Simulation summary

compound; symmetry; functional; result
HfWAl₆; P4/mmm; r2SCAN meta-GGA; "unscreened plasma energy of free electrons 2.94 eV; least unscreened plasma energy over polarisations 2.54 eV; lowest plasmon 17.75 eV; sunlight absorbed by an opaque piece 47 %; daylight through a 10 nm film 17 %; width of hyperbolic range 0.00 eV"
Y₂NiB₁₀; Pbam; r2SCAN meta-GGA; "unscreened plasma energy of free electrons 3.26 eV; least unscreened plasma energy over polarisations 2.70 eV; lowest plasmon 19.52 eV; sunlight absorbed by an opaque piece 54 %; daylight through a 10 nm film 35 %; width of hyperbolic range 0.00 eV"
Mg3Pt4Ge4; Immm; r2SCAN meta-GGA; "unscreened plasma energy of free electrons 4.89 eV; least unscreened plasma energy over polarisations 4.26 eV; lowest plasmon 18.05 eV; plasmonic quality −ε1/ε2 at 633 nm 0.21; sunlight absorbed by an opaque piece 38 %; daylight through a 10 nm film 25 %"
Ba₂RhGa₃; P6₃/mmc; r2SCAN meta-GGA; "unscreened plasma energy of free electrons 3.59 eV; least unscreened plasma energy over polarisations 3.47 eV; lowest plasmon 11.24 eV; plasmonic quality −ε1/ε2 at 633 nm 0.13; sunlight absorbed by an opaque piece 45 %; daylight through a 10 nm film 37 %"
PdSbTe; P21/c; r2SCAN+rVV10; "unscreened plasma energy of free electrons 3.82 eV; least unscreened plasma energy over polarisations 3.23 eV; lowest plasmon 16.47 eV; sunlight absorbed by an opaque piece 43 %; daylight through a 10 nm film 19 %; width of hyperbolic range 0.00 eV"
Y₃RhPt₂ZnSn₂; Amm2; r2SCAN meta-GGA; "unscreened plasma energy of free electrons 3.65 eV; least unscreened plasma energy over polarisations 2.80 eV; lowest plasmon 14.72 eV; sunlight absorbed by an opaque piece 48 %; daylight through a 10 nm film 26 %; width of hyperbolic range 0.00 eV"
Lu₂MgGe₂; P4/mbm; r2SCAN meta-GGA; "unscreened plasma energy of free electrons 2.95 eV; least unscreened plasma energy over polarisations 2.60 eV; lowest plasmon 15.44 eV; sunlight absorbed by an opaque piece 52 %; daylight through a 10 nm film 21 %; width of hyperbolic range 0.00 eV"
SrZnSi; P6̄m2; r2SCAN meta-GGA; "unscreened plasma energy of free electrons 2.82 eV; least unscreened plasma energy over polarisations 1.90 eV; lowest plasmon 12.03 eV; sunlight absorbed by an opaque piece 58 %; daylight through a 10 nm film 36 %; width of hyperbolic range 0.00 eV"
Hf₃Rh₄; R3̄; r2SCAN meta-GGA; "unscreened plasma energy of free electrons 2.66 eV; least unscreened plasma energy over polarisations 2.61 eV; lowest plasmon 11.56 eV; sunlight absorbed by an opaque piece 45 %; daylight through a 10 nm film 27 %; width of hyperbolic range 0.00 eV"
Ru₂AlP; Cmcm; r2SCAN meta-GGA; "unscreened plasma energy of free electrons 3.72 eV; least unscreened plasma energy over polarisations 3.44 eV; lowest plasmon 22.83 eV; sunlight absorbed by an opaque piece 51 %; daylight through a 10 nm film 30 %; width of hyperbolic range 0.00 eV"
Ca₃Pd₉GeB₂; P3̄m1; r2SCAN meta-GGA; "unscreened plasma energy of free electrons 3.22 eV; least unscreened plasma energy over polarisations 3.10 eV; lowest plasmon 10.56 eV; plasmonic quality −ε1/ε2 at 633 nm 0.03; sunlight absorbed by an opaque piece 44 %; daylight through a 10 nm film 27 %"
Nb₆MnGa; Pm3̄; r2SCAN meta-GGA; "unscreened plasma energy of free electrons 3.18 eV; lowest plasmon 19.66 eV; plasmonic quality −ε1/ε2 at 633 nm 0.32; sunlight absorbed by an opaque piece 33 %; daylight through a 10 nm film 16 %; mean interband ε2 from 800 to 2500 nm 73"